Compound  Functional  Remark  Work function of the parted electrode [eV]  Unrelaxed work of separation [J/m²]
crystalline Rh₃Hf/a-HfO₂, with 7 O/nm² at the interface  r2SCAN  a learned potential made the glass  4.900  3.263